* trigonal Bi3Ba9N2 (P-3m1): r2SCAN+rVV10 plasma frequency ωp 2.57 eV, rms electron group velocity at EF 4.23 ×10⁵ m/s, λ × ρ0 32.7 ×10⁻¹⁶ Ω m², minimum unscreened plasma frequency 2.36 eV, Drude plasma energy (maximum over directions) 2.66 eV, best-axis ρλ 29.9 ×10⁻¹⁶ Ω m²
* Cs3Ag2CdBr9 (P-3m1): r2SCAN+rVV10 plasma frequency ωp 1.65 eV, rms electron group velocity at EF 3.87 ×10⁵ m/s, λ × ρ0 75.5 ×10⁻¹⁶ Ω m², minimum unscreened plasma frequency 1.43 eV, Drude plasma energy (maximum over directions) 1.76 eV, best-axis ρλ 67.6 ×10⁻¹⁶ Ω m²